Within r²SCAN+U, rhombohedral Tl₃Ni₄InO₁₄ (R3̄m, rhombohedral) (temperature: 300) is found to have a mean lattice thermal conductivity with one isotope of each element at 300 K by the Boltzmann equation in r2SCAN+U of 4.69 W/(m K), a share of the heat-carrying phonons' scattering that is by four-phonon collisions at 300 K by the Boltzmann equation in r2SCAN+U of 18.5 % and a free path beyond which half of the heat is carried at 300 K by the Boltzmann equation in r2SCAN+U of 31.0 nm.